| crystal | symmetry | method | result |
|---|---|---|---|
| Y3RuZn8 | R3m | r²SCAN | volume of the unit cell (hexagonal axes) 621.4 Å³; number of formula units Z 3 |
| hexagonal BaAgSb | P6$_3$/mmc | HSE | unit cell volume 191.1 Å³; number of formula units Z 2 |
| orthorhombic Ba$_5$In$_4$Te$_4$S$_7$ | Imm2 | LAK | cell volume 1349 Å³; number of atoms in the cell 40 |
| rhombohedral CdGaSbSe | R3m | GGA-PBEsol | cell volume V (hexagonal axes) 339.9 Å³; number of formula units Z 3 |
| orthorhombic Hf$_2$Zr$_4$MnSn$_2$ | Amm2 | HSE | unit cell volume (18 atoms) 381.2 Å³; volume per atom 21.18 Å³ |
| monoclinic CuNbO$_4$ | P2/c | r²SCAN | volume of the unit cell (Z = 2) 130.2 Å³ |
| orthorhombic Sr$_2$SnP$_2$ | Pnma | r²SCAN+rVV10 | unit cell volume (Z = 4) 597.8 Å³; volume per atom 29.89 Å³ |
| AlB3P4 | Imm2 | PBE+D3(BJ) | unit cell volume 268.7 Å³; number of atoms in the cell 16 |